We ran r2SCAN+rVV10 on a learned potential's paths on S_{i} migration in K2NiF4-type Ba2ZrS4 (path: the easiest that leads in all three directions) and found that its activation energy for migration in all three dimensions is 0.78 eV.
When Ca_{i} migration in scheelite-type calcium molybdate (ion charge: 2, path: the easiest that leads in all three directions) is calculated with r2SCAN on a learned potential's paths, the activation energy for migration in all three dimensions is 1.96 eV.